Computed values

cadmium tin phosphide chalcopyrite | r2SCANh | unit cell volume (Z = 4): 405.6 Å³ | volume per atom: 25.35 Å³
Sr2HFBr2 [P-4m2] | hybrid DFT (HSE06) | unit cell volume (6 atoms): 132.4 Å³
BaSrHf2O6 [Fm-3m] | MACE-MPA-0 (machine-learned potential) | unit cell volume: 581.5 Å³ | number of formula units Z: 4
Ni3PtGe2Si2 [Pm] | optB88-vdW | unit cell volume (Z = 1): 112.8 Å³ | volume per atom: 14.10 Å³
Nb2AuC [P6_3/mmc] | PET-OMat-S (machine-learned potential) | unit cell volume (8 atoms): 122.3 Å³
OsSbP [P2_1/c] | DFT (r2SCAN) | cell volume (12 atoms): 216.5 Å³
Ag2CuSn [Pmn21] | DFT-PBE | unit-cell volume (8 atoms): 145.2 Å³
rooseveltite (bismuth arsenate) | hybrid DFT (HSE06) | volume of the conventional unit cell (24 atoms): 328.3 Å³
Rb2Sr2U2O9 [P-3m1] | r2SCANh | unit-cell volume (Z = 1): 253.9 Å³
CaPd2AsP3 [Imm2] | BEEF-vdW | volume of the unit cell (14 atoms): 288.6 Å³ | volume per atom: 20.61 Å³
InGa6P3As4 [R3m] | GFN1-xTB (tight binding) | volume of the unit cell (hexagonal axes): 986.5 Å³ | number of atoms in the cell: 42
Na2WOF6 [Cm] | r2SCAN+U+rVV10 | unit cell volume: 271.6 Å³ | number of formula units Z: 2 | volume per atom: 13.58 Å³
antimony trifluoride [Ama2] | PBEsol+D3(BJ) | unit cell volume: 236.3 Å³ | number of atoms in the cell: 16
ZnIn6SiN8 [P-42m] | DFT-PBEsol | volume of the unit cell (16 atoms): 225.0 Å³
Sb8S9 [R-3m] | r2SCAN+rVV10 | unit-cell volume (hexagonal axes): 1296 Å³ | number of atoms in the cell: 51 | volume per atom: 25.42 Å³
CsRh2Pb6 [P4/mbm] | DFT-PBE | unit cell volume: 565.6 Å³ | number of atoms in the cell: 18
CaPd3O4 [Pm-3n] | DFT (r2SCAN) | unit cell volume (16 atoms): 191.2 Å³ | volume per atom: 11.95 Å³
LiLuSeS [P1] | PET-MAD-S 1.6 (machine-learned potential) | unit cell volume (Z = 3): 247.9 Å³ | volume per atom: 20.66 Å³
ordered InP0.5As0.5 [R3m] | DFT-PBEsol | conventional cell volume (hexagonal axes, 24 atoms): 642.4 Å³ | volume per atom: 26.77 Å³
Nb2RuAg3 [P63/mmc] | mBEEF | unit cell volume (Z = 2): 203.3 Å³
Pd2Pb3 [P63/mmc] | DFT-PBEsol | unit cell volume: 234.9 Å³ | number of atoms in the cell: 10
ordered Sc0.5In0.5N [P4mm] | DFT (r2SCAN) | conventional cell volume: 144.3 Å³ | number of atoms in the cell: 12 | volume per atom: 12.03 Å³
AuCuGa2O4 [P-6m2] | WC | cell volume (Z = 1): 92.72 Å³ | volume per atom: 11.59 Å³
KAuRe2O8 [I-4] | SevenNet-l3i5 (machine-learned potential) | conventional cell volume: 402.4 Å³ | number of formula units Z: 2
beta-K2SO4-type rubidium tetrachlorocobaltate | r2SCAN+U+rVV10 | volume of the unit cell (Z = 4): 820.4 Å³
CrZr6I12 [R-3] | r2SCAN+rVV10 | unit cell volume (hexagonal axes): 1937 Å³ | number of formula units Z: 3
Be3SeS2 [Cc] | hybrid DFT (HSE06) | unit cell volume: 363.8 Å³ | number of atoms in the cell: 24
ordered NbMo2.5W2.5 [P2/c] | DFT-PBEsol | cell volume: 378.8 Å³ | number of atoms in the cell: 24 | volume per atom: 15.79 Å³
Ca9SnGe2O3 [P-3m1] | DFT-PBE | volume of the unit cell (15 atoms): 327.3 Å³
Ba2AuH2 [I4/mmm] | DFT (r2SCAN) | volume of the unit cell (Z = 2): 250.1 Å³
SrCuO2I [Cmcm] | hybrid DFT (HSE06) | unit cell volume: 428.2 Å³ | number of atoms in the cell: 20
Cu6Br5Cl [P3m1] | r2SCAN+rVV10 | unit cell volume (Z = 1): 253.4 Å³